Computed values

[DFT (PBEsol)] AlCCr2 MAX phase (P63/mmc, No. 194): G = 146 GPa, Young's modulus E = 353 GPa; vs experimental value: shear modulus 121 GPa (ceramic), Young's modulus 288 GPa (sample of density 5.1 g/cm3)
[DFT (r2SCAN)] Ba3O9Sb2Sr (P-3m1, No. 164): G = 67.0 GPa, Young's modulus E = 168 GPa, lateral contraction ratio ν = 0.26, crystal density = 6.41 g/cm3, bulk modulus −V(∂P/∂V) = 114 GPa, universal elastic anisotropy (AU) = 0.24
[r2SCAN+U] Ga2NiO4 (R3m, No. 160): G = 70.7 GPa, Young's modulus E = 190 GPa, lateral contraction ratio ν = 0.34, crystal density = 6.08 g/cm3, bulk modulus −V(∂P/∂V) = 200 GPa, universal elastic anisotropy (AU) = 1.4
[DFT (r2SCAN)] Ag2La2Zn (C2/m, No. 12): G = 11.7 GPa, Young's modulus E = 32.8 GPa, lateral contraction ratio ν = 0.40, crystal density = 7.24 g/cm3, bulk modulus −V(∂P/∂V) = 52.7 GPa, universal elastic anisotropy (AU) = 0.30
[DFT-LDA] ordered W0.25Mo0.75 (Fm-3m, No. 225): G = 136 GPa, Young's modulus E = 356 GPa
[DFT (r2SCAN)] CoNiSi2Y (I-4m2, No. 119): G = 94.9 GPa, Young's modulus E = 233 GPa, lateral contraction ratio ν = 0.23, crystal density = 5.90 g/cm3, bulk modulus −V(∂P/∂V) = 144 GPa, universal elastic anisotropy (AU) = 0.09
[r2SCAN+rVV10] InS (P-6m2, No. 187): G = 17.4 GPa, Young's modulus E = 44.0 GPa, lateral contraction ratio ν = 0.26, crystal density = 4.63 g/cm3, bulk modulus −V(∂P/∂V) = 27.5 GPa, universal elastic anisotropy (AU) = 1.3; vs experimental value: InS (Pnnm): density 5.18 g/cm³
[r2SCAN+rVV10] AsSe2Sn4Te (P2/m, No. 10): G = 27.1 GPa, Young's modulus E = 70.1 GPa, lateral contraction ratio ν = 0.30, crystal density = 6.44 g/cm3, bulk modulus −V(∂P/∂V) = 57.4 GPa, universal elastic anisotropy (AU) = 1.9
[DFT (r2SCAN)] CaNbO6Sb (P-31c, No. 163): G = 50.7 GPa, Young's modulus E = 131 GPa, lateral contraction ratio ν = 0.30, crystal density = 4.83 g/cm3, bulk modulus −V(∂P/∂V) = 94.1 GPa, universal elastic anisotropy (AU) = 0.92
[DFT (r2SCAN)] Ga6Ni4Y (P-6m2, No. 187): G = 49.3 GPa, Young's modulus E = 132 GPa, lateral contraction ratio ν = 0.33, crystal density = 7.74 g/cm3, bulk modulus −V(∂P/∂V) = 132 GPa, universal elastic anisotropy (AU) = 0.17
[DFT (r2SCAN)] La2Pd2Pt6Sb (Amm2, No. 38): G = 37.7 GPa, Young's modulus E = 104 GPa, lateral contraction ratio ν = 0.38, crystal density = 13.5 g/cm3, bulk modulus −V(∂P/∂V) = 141 GPa, universal elastic anisotropy (AU) = 1.5
[r2SCAN+U] Cr8FeMn3O16 (Cm, No. 8): G = 70.8 GPa, Young's modulus E = 189 GPa, lateral contraction ratio ν = 0.33, crystal density = 4.94 g/cm3, bulk modulus −V(∂P/∂V) = 189 GPa, universal elastic anisotropy (AU) = 0.51
[DFT (r2SCAN)] LaY2Ni9 (R-3m): G = 54.7 GPa, Young's modulus E = 145 GPa, lateral contraction ratio ν = 0.32, crystal density = 8.09 g/cm3, bulk modulus −V(∂P/∂V) = 137 GPa, universal elastic anisotropy (AU) = 0.19
[r2SCAN+rVV10] Bi4TeY5 (I4/m, No. 87): G = 38.1 GPa, Young's modulus E = 94.9 GPa, lateral contraction ratio ν = 0.25, crystal density = 7.61 g/cm3, bulk modulus −V(∂P/∂V) = 62.1 GPa, universal elastic anisotropy (AU) = 1.2
[DFT (r2SCAN)] HfMn4Nb (P63mc, No. 186): G = 98 GPa, Young's modulus E = 216 GPa
[DFT (r2SCAN)] RuZr3 (P4/mmm, No. 123): G = 58.8 GPa, Young's modulus E = 152 GPa, lateral contraction ratio ν = 0.29, crystal density = 7.73 g/cm3, bulk modulus −V(∂P/∂V) = 121 GPa, universal elastic anisotropy (AU) = 0.27
[DFT (r2SCAN)] La2Pt4ZnSi3 (P-4m2): G = 39 GPa, Young's modulus E = 107 GPa
[DFT (r2SCAN)] Pd2Sn4Y3 (C2/m, No. 12): G = 32.4 GPa, Young's modulus E = 84.6 GPa, lateral contraction ratio ν = 0.30, crystal density = 7.34 g/cm3, bulk modulus −V(∂P/∂V) = 64.2 GPa, universal elastic anisotropy (AU) = 0.93
[DFT (r2SCAN)] Si2O3F2 (P6mm): G = 20 GPa, Young's modulus E = 52 GPa
[DFT (r2SCAN)] Au4Ga2Sr3 (C2/m, No. 12): G = 19.7 GPa, Young's modulus E = 52.7 GPa, lateral contraction ratio ν = 0.34, crystal density = 8.91 g/cm3, bulk modulus −V(∂P/∂V) = 53.8 GPa, universal elastic anisotropy (AU) = 0.57
[DFT (r2SCAN)] CaO8P2Sn (P-3, No. 147): G = 28.1 GPa, Young's modulus E = 72.9 GPa, lateral contraction ratio ν = 0.30, crystal density = 3.96 g/cm3, bulk modulus −V(∂P/∂V) = 59.4 GPa, universal elastic anisotropy (AU) = 0.31
[DFT (r2SCAN)] Ni2Sc2Sn (P4/mbm, No. 127): G = 44 GPa, Young's modulus E = 117 GPa
[DFT (r2SCAN)] Ru2Sc3Sn (P4/mmm, No. 123): G = 55.7 GPa, Young's modulus E = 145 GPa, lateral contraction ratio ν = 0.30, crystal density = 6.93 g/cm3, bulk modulus −V(∂P/∂V) = 119 GPa, universal elastic anisotropy (AU) = 0.22
[r2SCAN+rVV10] InGeS3 (P-31m): G = 19.1 GPa, Young's modulus E = 48.5 GPa, lateral contraction ratio ν = 0.27, crystal density = 4.19 g/cm3, bulk modulus −V(∂P/∂V) = 26.7 GPa, universal elastic anisotropy (AU) = 6.2